DFT results

## MAB phase Mo2AlB2 [Cmmm]
r²SCAN+rVV10 results
unit cell volume: 110.0 Å³
number of atoms in the cell: 10

## In2GeCl3I3 [R3m]
PET-OMat-S (machine-learned potential) results
unit cell volume (hexagonal axes): 1011 Å³
number of formula units Z: 3